Simulation summary

Task: estimate the DFT (r2SCAN) result for cubic HfSnF6 (Fm-3m).
Answer: field gradient Vzz (Hf) 0.00 ×10²¹ V/m², field gradient Vzz (Sn) 0.00 ×10²¹ V/m², field gradient Vzz (F) 5.98 ×10²¹ V/m² and field gradient's asymmetry (F) 0.00

Task: estimate the DFT (r2SCAN) result for monoclinic Ti4Nb2Mn (C2/m).
Answer: field gradient Vzz (Nb) 4.59 ×10²¹ V/m², field gradient's asymmetry (Nb) 0.12, quadrupole coupling size (Nb) 35.5 MHz, highest NQR line (Nb) 5.91 MHz, field gradient Vzz (Mn) 1.24 ×10²¹ V/m² and field gradient's asymmetry (Mn) 0.60

Q: What does DFT (r2SCAN) give for Ca2NiGe2 (C2/m)?
A: The field gradient Vzz (Ni) is 2.38 ×10²¹ V/m², the field gradient's asymmetry (Ni) is 0.17, the quadrupole coupling size (Ni) is 9.32 MHz and the highest NQR line (Ni) is 4.68 MHz.

Q: What does DFT (r2SCAN) give for monoclinic BaRh4Se8 (C2/m)?
A: The field gradient Vzz (Ba) is -17.4 ×10²¹ V/m², the field gradient's asymmetry (Ba) is 0.78, the quadrupole coupling size (Ba) is 99.0 MHz and the highest NQR line (Ba) is 54.3 MHz.

Q: What does r2SCAN+U give for monoclinic BaNiPuO6 (C2/c)?
A: The field gradient Vzz (Ba) is -15.9 ×10²¹ V/m², the field gradient's asymmetry (Ba) is 0.31, the quadrupole coupling size (Ba) is 90.7 MHz, the highest NQR line (Ba) is 46.1 MHz, the field gradient Vzz (Ni) is -3.04 ×10²¹ V/m² and the field gradient's asymmetry (Ni) is 0.17.

Task: estimate the r2SCAN+U+rVV10 result for tetragonal Cs2TiI5 (I4mm).
Answer: field gradient Vzz (Cs) -1.56 ×10²¹ V/m², field gradient's asymmetry (Cs) 0.78, quadrupole coupling size (Cs) 0.130 MHz, highest NQR line (Cs) 0.026 MHz, field gradient Vzz (Ti) 11.3 ×10²¹ V/m² and field gradient's asymmetry (Ti) 0.00

Task: estimate the DFT (r2SCAN) result for tetragonal LaIrPdSn2 (P4/nmm).
Answer: field gradient Vzz (La) 1.58 ×10²¹ V/m², field gradient's asymmetry (La) 0.00, quadrupole coupling size (La) 7.88 MHz, highest NQR line (La) 1.69 MHz, field gradient Vzz (Pd) -2.35 ×10²¹ V/m² and field gradient's asymmetry (Pd) 0.00

Task: estimate the DFT (r2SCAN) result for rhombohedral Y6AmO12 (R-3).
Answer: field gradient Vzz (Y) -11.2 ×10²¹ V/m² and field gradient's asymmetry (Y) 0.37

Q: What does DFT (r2SCAN) give for rhombohedral Nb2InB (R-3m)?
A: The field gradient Vzz (Nb) is 4.38 ×10²¹ V/m², the field gradient's asymmetry (Nb) is 0.00, the quadrupole coupling size (Nb) is 33.9 MHz, the highest NQR line (Nb) is 5.65 MHz, the field gradient Vzz (In) is -24.1 ×10²¹ V/m² and the field gradient's asymmetry (In) is 0.00.

Q: What does r2SCAN+rVV10 give for SrI2·6H2O (P321)?
A: The field gradient Vzz (Sr) is 0.12 ×10²¹ V/m², the field gradient's asymmetry (Sr) is 0.00, the quadrupole coupling size (Sr) is 0.882 MHz, the highest NQR line (Sr) is 0.147 MHz, the field gradient Vzz (I) is -11.4 ×10²¹ V/m² and the field gradient's asymmetry (I) is 0.00.

Task: estimate the DFT (r2SCAN) result for tetragonal MgRh2Al2 (P4/mbm).
Answer: field gradient Vzz (Al) -1.54 ×10²¹ V/m², field gradient's asymmetry (Al) 0.08, quadrupole coupling size (Al) 5.45 MHz and highest NQR line (Al) 1.63 MHz

Q: What does DFT (r2SCAN) give for trigonal AgMgScF6 (P-31c)?
A: The field gradient Vzz (Sc) is 2.33 ×10²¹ V/m², the field gradient's asymmetry (Sc) is 0.00, the quadrupole coupling size (Sc) is 12.4 MHz, the highest NQR line (Sc) is 2.66 MHz, the field gradient Vzz (F) is -3.33 ×10²¹ V/m² and the field gradient's asymmetry (F) is 0.19.

Task: estimate the DFT (r2SCAN) result for monoclinic Ru2Sb3As (Pm).
Answer: field gradient Vzz (As) -16.3 ×10²¹ V/m², field gradient's asymmetry (As) 0.30, quadrupole coupling size (As) 122 MHz and highest NQR line (As) 62.0 MHz

Q: What does r2SCAN+rVV10 give for cubic In3Te4 (P-43m)?
A: The field gradient Vzz (In) is 2.42 ×10²¹ V/m², the field gradient's asymmetry (In) is 0.00, the quadrupole coupling size (In) is 45.2 MHz, the highest NQR line (In) is 7.53 MHz, the field gradient Vzz (Te) is -21.1 ×10²¹ V/m² and the field gradient's asymmetry (Te) is 0.00.

Task: estimate the DFT (r2SCAN) result for TaZn2Al (P4/mmm).
Answer: field gradient Vzz (Ta) -1.65 ×10²¹ V/m², field gradient's asymmetry (Ta) 0.00, quadrupole coupling size (Ta) 126 MHz, highest NQR line (Ta) 27.1 MHz, field gradient Vzz (Zn) 6.33 ×10²¹ V/m² and field gradient's asymmetry (Zn) 0.09

Q: What does r2SCAN+U give for triclinic V3Mo(PO4)6 (P1)?
A: The field gradient Vzz (Mo) is -13.3 ×10²¹ V/m², the field gradient's asymmetry (Mo) is 0.27, the quadrupole coupling size (Mo) is 7.08 MHz and the highest NQR line (Mo) is 2.09 MHz.

Q: What does r2SCAN+rVV10 give for La5Sb4S (I4/m)?
A: The field gradient Vzz (Sb) is -0.46 ×10²¹ V/m², the field gradient's asymmetry (Sb) is 0.05, the quadrupole coupling size (Sb) is 6.07 MHz, the highest NQR line (Sb) is 1.82 MHz, the field gradient Vzz (S) is 0.99 ×10²¹ V/m² and the field gradient's asymmetry (S) is 0.00.

Q: What does DFT (r2SCAN) give for trigonal ScZrZn2Ga2 (P-3m1)?
A: The field gradient Vzz (Ga) is 5.06 ×10²¹ V/m², the field gradient's asymmetry (Ga) is 0.00, the quadrupole coupling size (Ga) is 20.9 MHz and the highest NQR line (Ga) is 10.5 MHz.

Q: What does r2SCAN+U give for triclinic RbNp2Cl8 (P-1)?
A: The field gradient Vzz (Rb) is -1.83 ×10²¹ V/m², the field gradient's asymmetry (Rb) is 0.25, the quadrupole coupling size (Rb) is 5.92 MHz and the highest NQR line (Rb) is 2.99 MHz.

Task: estimate the DFT (r2SCAN) result for monoclinic Zr2ZnAs (P21/m).
Answer: field gradient Vzz (Zn) -4.77 ×10²¹ V/m², field gradient's asymmetry (Zn) 0.57, quadrupole coupling size (Zn) 14.1 MHz, highest NQR line (Zn) 4.00 MHz, field gradient Vzz (As) 4.17 ×10²¹ V/m² and field gradient's asymmetry (As) 0.85

Q: What does DFT (r2SCAN) give for monoclinic Y2Pd2Sn (C2/c)?
A: The field gradient Vzz (Sn) is -1.26 ×10²¹ V/m² and the field gradient's asymmetry (Sn) is 0.88.

Task: estimate the DFT (r2SCAN) result for monoclinic Mg2Pd8Sn (C2/m).
Answer: field gradient Vzz (Mg) -0.33 ×10²¹ V/m², field gradient's asymmetry (Mg) 0.38, quadrupole coupling size (Mg) 1.59 MHz, highest NQR line (Mg) 0.463 MHz, field gradient Vzz (Sn) -6.16 ×10²¹ V/m² and field gradient's asymmetry (Sn) 0.67

Task: estimate the DFT (r2SCAN) result for rhombohedral La3Ni7Zn2 (R-3m).
Answer: field gradient Vzz (Zn) -6.10 ×10²¹ V/m², field gradient's asymmetry (Zn) 0.00, quadrupole coupling size (Zn) 18.0 MHz and highest NQR line (Zn) 5.40 MHz

Q: What does DFT (r2SCAN) give for monoclinic Y2Mg3Pd2 (C2/m)?
A: The field gradient Vzz (Y) is 1.77 ×10²¹ V/m², the field gradient's asymmetry (Y) is 0.34, the field gradient Vzz (Pd) is -8.71 ×10²¹ V/m², the field gradient's asymmetry (Pd) is 0.49, the quadrupole coupling size (Pd) is 139 MHz and the highest NQR line (Pd) is 40.0 MHz.

Task: estimate the r2SCAN+rVV10 result for hexagonal PbSe (P63mc).
Answer: field gradient Vzz (Pb) -4.19 ×10²¹ V/m², field gradient's asymmetry (Pb) 0.00, field gradient Vzz (Se) 4.63 ×10²¹ V/m² and field gradient's asymmetry (Se) 0.00

Task: estimate the r2SCAN+U result for trigonal Cu2CoGaO4 (P-3m1).
Answer: field gradient Vzz (Cu) -7.88 ×10²¹ V/m², field gradient's asymmetry (Cu) 0.00, quadrupole coupling size (Cu) 41.9 MHz, highest NQR line (Cu) 21.0 MHz, field gradient Vzz (Co) -0.54 ×10²¹ V/m² and field gradient's asymmetry (Co) 0.00

Task: estimate the DFT (r2SCAN) result for NiCoPd2Te6 (R3).
Answer: field gradient Vzz (Ni) 0.28 ×10²¹ V/m², field gradient's asymmetry (Ni) 0.00, quadrupole coupling size (Ni) 1.11 MHz, highest NQR line (Ni) 0.555 MHz, field gradient Vzz (Co) 0.41 ×10²¹ V/m² and field gradient's asymmetry (Co) 0.00

Task: estimate the r2SCAN+rVV10 result for monoclinic C4H12CuN10O2 (P21/c).
Answer: field gradient Vzz (Cu) -15.0 ×10²¹ V/m², field gradient's asymmetry (Cu) 0.25, quadrupole coupling size (Cu) 79.9 MHz, highest NQR line (Cu) 40.4 MHz, field gradient Vzz (O) -13.0 ×10²¹ V/m² and field gradient's asymmetry (O) 0.83

Task: estimate the r2SCAN+rVV10 result for Pb2Bi2Se2S3 (P-3m1).
Answer: field gradient Vzz (Se) -3.85 ×10²¹ V/m² and field gradient's asymmetry (Se) 0.00

Q: What does DFT (r2SCAN) give for orthorhombic RbMoO2(AsO4) (Fddd)?
A: The field gradient Vzz (Rb) is -4.01 ×10²¹ V/m², the field gradient's asymmetry (Rb) is 0.18, the quadrupole coupling size (Rb) is 13.0 MHz, the highest NQR line (Rb) is 6.52 MHz, the field gradient Vzz (Mo) is -5.35 ×10²¹ V/m² and the field gradient's asymmetry (Mo) is 0.58.

Task: estimate the DFT (r2SCAN) result for Ca2TaPt3Ge4 (P-4m2).
Answer: field gradient Vzz (Ca) 0.97 ×10²¹ V/m², field gradient's asymmetry (Ca) 0.66, quadrupole coupling size (Ca) 0.956 MHz, highest NQR line (Ca) 0.195 MHz and field gradient's asymmetry (Ta) 0.00

Q: What does DFT (r2SCAN) give for hexagonal La2Ni3Ga (P63/mmc)?
A: The field gradient Vzz (La) is -8.48 ×10²¹ V/m², the field gradient's asymmetry (La) is 0.00, the quadrupole coupling size (La) is 42.2 MHz, the highest NQR line (La) is 9.05 MHz, the field gradient Vzz (Ga) is 8.85 ×10²¹ V/m² and the field gradient's asymmetry (Ga) is 0.00.